Formula & Symmetry & Case & Theory & Result & experiment \\
\hline
SbIn & Pm-3m & lattice parameters set to RhIn values & DFT-PBE & Fermi velocity averaged over the Fermi surface 16.54 10⁵ m/s & - \\
EuInGeH & P3m1 & - & DFT-r2SCAN & D_calc 6.80 g/cm³; ΔE vs. competing phases 26 meV/atom; crystal binding energy relative to isolated atoms 3.19 eV atom⁻¹; D(E_F) 0.03 per eV per atom & - \\
trimagnesium diantimonide (Mg3Sb2) & C2/m & - & DFT-PBEsol & unit-cell edge length a 7.878 Å; lattice parameter b 4.562 Å; unit cell dimension c 7.185 Å; D_calc 4.070 g/cm³; mean distance to the closest neighbouring atom 2.875 Å; mean nearest-neighbour (NN) distance of antimony for a coordination number of 7 2.951 Å & Mg3Sb2 (P-3m1): density = 4.09 g/cm³ \\
OsO2 & P42/mnm & at 2.5 GPa & DFT-PBEsol & (V − V_0)/V_0 -0.803 % & - \\